LiBeB14 (Imma) by r²SCAN → C_abs/V of a small sphere in water (400–700 nm) 6.1 μm²/μm³, C_abs/V of a small sphere in water (700–1350 nm) 15 μm²/μm³
Zr3Au2Al (Fd-3m) by r²SCAN → 4d orbital population per Zr atom (occupied states) 3.1, barycentre of the filled part of the Zr 4d band referenced to the Fermi energy -1.74 eV, 5d orbital population per Au atom (occupied states) 9.5, barycentre of the filled part of the Au 5d band referenced to the Fermi energy -5.59 eV, 3p orbital population per Al atom (occupied states) 2.7, barycentre of the filled part of the Al 3p band referenced to the Fermi energy -3.24 eV
Lu2ZrO5 (C2/c) by r²SCAN → calculated smallest valence-to-conduction band separation at the same k-point 4.70 eV
Ni4AuS8 (F-43m), indium at the gold position, 1 out of 4 by vdW-DF-cx (remark: doubtful: it includes the strain energy of another functional's geometry) → substitution energy E_sub -0.76 eV
SmCuSb2 (P4/nmm) by r²SCAN → unscreened plasma energy ħω_pl 5.1 eV, vF,rms 0.86 ×10⁶ m/s, electronic density of states N(EF) for both spin directions 0.31 per eV per atom, electron-phonon coupling strength 0.40, transport electron-phonon coupling constant 0.48, energy below which phonons contribute 50% of the transport coupling constant λtr 13 meV
ordered Ga0.5Al0.5P (R3m), vacant phosphorus site, position 3a, x/a = 0, y/b = 0, z/c = 0.62 by r2SCAN with HSE06 band edges (remark: further charges may be stable) → (3+/+) level relative to the valence band maximum 0.35 eV, (3+/+) level's depth below the conduction band minimum 1.91 eV, (+/0) level relative to the valence band maximum 1.21 eV, (+/0) level's depth below the conduction band minimum 1.05 eV, (0/−) level relative to the valence band maximum 1.27 eV, (0/−) level's depth below the conduction band minimum 0.99 eV
Na3PtPu3S8 (R-3m) by r2SCAN shifted to the HSE06 gap → no(589 nm) 3.65, refractive index n in the crystallographic c direction at λ = 589 nm 2.37
LaPd4Al (P4/mmm) by r²SCAN → elastic shear modulus 50 GPa, Young modulus 133 GPa
α-quartz silica (P3_221), interstitial copper paired with sulfur at the oxygen position by r²SCAN (remark: the host may rearrange around S_O–Cu_i(-1)) → (+/−) level relative to the valence band maximum 4.86 eV
Ga2SiSe (I-42d) by QSGW → minimum direct band gap (QSGW) 2.20 eV
Cmcm BaPdS2(010) on P63/mmc BN(0001) by r2SCAN+rVV10 → work of separation 0.360 J/m2, shortest distance across the interface 3.15 Å, interfacial dipole 0.167 eV
CdMn2SnO6 (R3) by r2SCAN+U → depth of the opposite-spin VBM below the overall VBM 1.53 eV, opposite-spin CBM relative to the overall CBM 0.96 eV